Calculated properties

## TaZrTe₄ (P3̄m1)
r²SCAN+rVV10 results
B_0: 31 GPa

## BiCoO₃ (bismuth cobaltate) (Pnma)
DFT-r2SCAN results
energy width of the spin-wave spectrum: 91 meV